Computed values

Compound, Symmetry, Functional, Remark, Result
Ti4Nb9, I4/m, DFT-PBEsol, -, total magnetic moment 0.00 μB/formula unit
Co4Sn5, Fmmm, DFT (r2SCAN), -, net moment per formula unit 0.00 μB
K3AcNp2S6, C2/m, r2SCAN+rVV10, -, net magnetic moment 8.00 μB/formula unit
Ag2W2O7, P-1, DFT (r2SCAN), -, magnetic moment 0.00 μB/formula unit
TaV2O6, P1, r2SCAN+U, -, net moment 0.00 μB/formula unit
KMnCl3, Pm-3m, hybrid DFT (HSE06), -, net moment 0.00 μB/formula unit
GeSi2N4, Cc, DFT (r2SCAN), -, magnetic moment 0.00 μB/formula unit
Pd3PtGe2V2, Pm, DFT-PBEsol, another spin order may be lower, total magnetic moment 2.23 μB per formula unit
CrAsO4, I41md, r2SCAN+U+rVV10, -, total magnetic moment 0.00 μB/formula unit
K2Mo6Se3S3, P-6, r2SCAN+rVV10, -, total spin moment 0.00 μB per formula unit
La8MnIr24Ga15, Cmm2, DFT (r2SCAN), the magnetic order is undecided, magnetic moment 3.27 μB/formula unit
Ni7LiCu4, Pmm2, optB88-vdW, another spin order may be lower, total magnetic moment per formula unit 2.00 μB
Tb3Cr3Te4, Pm, DFT (r2SCAN), 4f moments left out, magnetic moment per formula unit 0.00 μB
FeRu5B12, Pmm2, DFT (r2SCAN), -, total spin moment 0.00 μB per formula unit
Ca2V3O8, P63, r2SCAN+U, -, total magnetization 0.00 μB per formula unit
KNaMn2F6, P21/m, PBE+U, -, total magnetization 0.00 μB per formula unit
TlPb2BiO4, Cmm2, r2SCAN+rVV10, -, magnetic moment 0.00 μB per formula unit
Zr2AlSi, Amm2, DFT (r2SCAN), -, net moment 0.00 μB/formula unit
ScPt2In, Fm-3m, r2SCAN+rVV10, -, magnetic moment 0.00 μB per formula unit
Fe4Al3Ge, Im-3m, DFT (r2SCAN), another spin order may be lower, magnetic moment per formula unit 2.16 μB
NaTl2CrF6, Fm-3m, DFT (r2SCAN), -, total spin moment 3.0 μB/formula unit
NaVN2, Pna21, DFT-PBE, -, magnetic moment per formula unit 0.00 μB
MnSnAl, P42/mmc, DFT-PBEsol, another spin order may be lower, net moment per formula unit 1.56 μB
LaMgAuSb2, P3m1, r2SCAN+rVV10, -, magnetic moment per formula unit 0.00 μB
AlTi3N5, C2/m, DFT (r2SCAN), -, total magnetic moment per formula unit 0.00 μB
Ti5Sb3Se, P63/mcm, DFT (r2SCAN), -, magnetic moment per formula unit 0.35 μB
beta-GaSe, P63/mmc, rev-vdW-DF2, -, total spin moment 0.00 μB/formula unit
Y8Sn5Bi, I-4, DFT (r2SCAN), -, total spin moment per formula unit 0.89 μB
TaNb2SiB, Pmc21, DFT-PBE, -, magnetic moment per formula unit 0.00 μB
Fe3PtNi4, C2/m, DFT (LDA), another spin order may be lower, net moment 10.64 μB/formula unit
Al2WO6, P-31m, DFT (r2SCAN), -, net moment 0.00 μB/formula unit
Nb2CO7, Amm2, DFT (r2SCAN), -, magnetic moment per formula unit 0.00 μB